First-principles data

| crystal | space group | case | theory | remark | result |
|---|---|---|---|---|---|
| tetragonal Y3BC3 | P4/mmm | - | DFT-r2SCAN | - | average partial charge on yttrium by Bader partitioning 1.83 e; average partial charge on boron by Bader partitioning 1.63 e; average partial charge on carbon by Bader partitioning -2.38 e |
| TlCu2InCl6 | R-3 | Al substituting for In, 1 in 4 | PET-OMat-S (machine-learned potential) | - | energy of substitution -1.28 eV |
| Cu2CdSnSeS3 | Cm | electrons | HSE06 + spin-orbit coupling | - | Seebeck coefficient at 300 K and a carrier concentration of 1e+18 cm⁻³ -239 μV/K; Seebeck coefficient at 300 K and a carrier concentration of 1e+19 cm⁻³ -88 μV/K; Seebeck coefficient at 300 K and a carrier concentration of 1e+20 cm⁻³ -26 μV/K |
| AlB2-type YSi2(10-10) contact on PrScO3(101) | - | - | r2SCAN+rVV10 with HSE06 band edges | this method failed a lab check: a barrier's change between two metals on one substrate; 4f levels left out | Schottky barrier Φ_n 1.85 eV; Schottky barrier Φ_p 4.22 eV |
| PbZrO3 | R-3 | at 600 K | r2SCAN+rVV10 | - | cubic anharmonic force as a percentage of the harmonic force at classical thermal displacements 23; four-phonon scattering as a percentage of all scattering of heat-carrying phonons 10; 100 × κ_C/(κ_P + κ_C) 16 |
| rhombohedral Tl2Zn3RuF12 | R-3m | - | DFT-r2SCAN | - | magnetization M 0.11 μ_B/atom |
| Cs2TlCl3 | Immm | +1.5% biaxial strain in the (001) plane, other dimensions held | PET-OMAD-S+D3(BJ) (machine-learned potential) | - | total energy per atom referenced to zero strain 2.049 meV per atom; average in-plane stress (tensile positive) 0.599 GPa |
| tetragonal MnPdPt2 | I4/mmm | - | DFT-r2SCAN | - | magnitude of the Pd quadrupole coupling constant 55.7 MHz; highest-frequency Pd NQR line 16.7 MHz |
| HfZrMoRh | P4mm | at 9 GPa | DFT-r2SCAN | - | cell volume per atom 17.0 Å³ per atom |
| CsTi3Bi5 | P6/mmm | - | rev-vdW-DF2 | - | effective isotropic shear modulus μ 16.8 GPa; tensile modulus (isotropic) 42.4 GPa; Poisson's ratio of a randomly oriented polycrystal 0.258; single-crystal elastic constant C11 85.7 GPa; single-crystal elastic constant C12 36.4 GPa; single-crystal elastic constant C13 14.2 GPa |
| BaZn2Si2O7 | Cmcm | at 600 K | DFT-r2SCAN | - | lattice thermal conductivity along the a axis within a single 100 nm grain 1.7 W/(m K); lattice thermal conductivity κ_L of an individual 100 nm crystallite along the b axis 1.0 W/(m K); phonon thermal conductivity in the c direction inside one 100 nm grain 1.4 W/(m K) |
| trigonal CaZn2As2 | P-3m1 | Zn antisite on the Ca site, in the growth that favours it most | r2SCAN with HSE06 band edges | - | charge-state 0 formation energy (E_F at the VB maximum) 0.57 eV; charge-state -1 formation energy (E_F at the VB maximum) 1.46 eV |
| rhombohedral CaIr3Ge7 | R-3c | - | DFT-r2SCAN | - | ε_1 at 633 nm 15; absorptive part ε_2 of the complex permittivity for 633 nm light 19 |
| Yb2MgSe4 spinel | - | - | r2SCAN+rVV10 | - | computed band gap 0.00 eV |
| trigonal Li3TbBi2 | P-3m1 | - | PET-OMat-S (machine-learned potential) | - | frequency of the lowest Γ-point optical mode (negative values denote imaginary frequencies) 64.83 cm-1 |
| C4H7CdIN2OS2 | P21/c | - | DFT-HSE06 | - | computed direct band gap 4.35 eV; computed band gap in the presence of spin-orbit coupling 4.23 eV; computed smallest same-k valence-to-conduction gap with SOC 4.23 eV |
| orthorhombic In2AlP3 | Imm2 | - | DFT-HSE06 | - | computed direct band gap 2.19 eV; computed band gap in the presence of spin-orbit coupling 2.18 eV |
| tetragonal Ba3PbCl4F4 | P4mm | - | r2SCAN + spin-orbit coupling | - | spin-splitting energy ΔE (VB) 6 meV; valence-band spin-splitting coefficient α 0.10 eV Å; spin-splitting energy ΔE (CB) 160 meV; SOC-induced spin-splitting parameter α (conduction band) 0.88 eV Å |
| triclinic CaVF6 | P-1 | - | r2SCAN+U | - | energy above the convex hull 0.0 meV per atom; crystallographic density D_x 2.83 g cm⁻³ |
| tetragonal MgCdZn2O4 | I-42m | - | r2SCAN + spin-orbit coupling | - | undoped Seebeck coefficient at 900 K -596 μV/K |
| AlSnSe | R-3m | - | r2SCAN + spin-orbit coupling | The undoped crystal's own electrons and holes change the coefficient by 10 μV/K or more up to 10²⁰ per cm³ at 300 K, up to 10²⁰ at 600 K and up to 10²¹ at 900 K, and the second set's often at heavier doping and lower temperature too. Those values, of which some even have their sign reversed, hang on the overlap, and on giving electrons and holes the same relaxation time. r2SCAN can close a real gap. HSE06 gives these bands no gap | conductivity-to-relaxation-time ratio (undoped, a direction, 300 K) 81 ×10¹⁸ per Ω m s; conductivity-to-relaxation-time ratio (undoped, a direction, 600 K) 88 ×10¹⁸ per Ω m s; conductivity-to-relaxation-time ratio (undoped, a direction, 900 K) 95 ×10¹⁸ per Ω m s; intrinsic electrical conductivity in the c direction divided by the relaxation time at 300 K 13 ×10¹⁸ per Ω m s; intrinsic electrical conductivity in the c direction divided by the relaxation time at 600 K 12 ×10¹⁸ per Ω m s; intrinsic electrical conductivity in the c direction divided by the relaxation time at 900 K 13 ×10¹⁸ per Ω m s |
| monoclinic SrAsH | P21/m | - | DFT-r2SCAN | - | electron density-of-states effective mass 0.76 m_e; electron effective density of states (Nc) at 300 K 1.7e+19 cm⁻³; ΔE to next CB 0.00 eV; hole eff. mass 0.46 m_e; density of states effective mass of holes 0.62 m_e; 300 K effective density of valence-band states N_V 1.2e+19 cm⁻³ |
| rhombohedral W9C4 | R32 | - | DFT-r2SCAN | - | bulk modulus B_0 352 GPa |
| tetragonal MgHfIrPt | I-4m2 | - | DFT-r2SCAN | - | shear modulus 85.2 GPa; Young's modulus 222 GPa; Poisson's ratio ν 0.30; crystallographic density D_x 15 g cm⁻³; B 189 GPa; universal elastic anisotropy (A_U) 0.44 |
| Fr2PuO5 | P4/mmm | - | r2SCAN+U | - | principal EFG component V_zz at the Fr site 25.7 ×10²¹ V/m²; quadrupole asymmetry parameter for francium 0.55 |
| MnSbSe | P21/c | - | DFT-r2SCAN | - | local magnetic moment on Mn 4.03 μ_B; local magnetic moment on Sb -0.13 μ_B |
| tetragonal Y5Sc4 | I4/mmm | - | DFT-r2SCAN | - | closest Sc–Sc contact distance 3.19 angstrom; closest Y–Y contact distance 3.40 angstrom |
| trigonal SrBr2·6H2O | P321 | - | r2SCAN and r2SCAN+rVV10 | - | ε_s 6.4 |
| tetragonal dysprosium disulfide (DyS2) | P4/nmm | - | DFT-r2SCAN | - | absorptive part of the interband relative permittivity at 0.5 eV 4.6; absorptive part of the interband relative permittivity at 0.75 eV 1.3; absorptive part of the interband relative permittivity at 1 eV 0.70; absorptive part of the interband relative permittivity at 1.25 eV 0.71; absorptive part of the interband relative permittivity at 1.5 eV 0.81; absorptive part of the interband relative permittivity at 2 eV 0.92 |
| CoO-terminated PtCoO2(01−11) (delafossite type)/Cu(001) interface | - | - | r2SCAN+rVV10 | - | metal–substrate distance 1.40 angstrom |
| tetragonal Zr2Co2In | P4/mbm | (100) surface plane, outermost layer Zr, subsurface Co | DFT-r2SCAN | - | isotropic surface stress f (tensile positive) 1.2 N/m |
| orthorhombic Ti3MoCo2Si2Ge | Amm2 | - | PBEsol+DMFT | - | maximum PM-phase persistent d-shell moment 0.184 μ_B; largest instantaneous d-electron local moment 1.721 μ_B; mass enhancement m*/m 1.267 |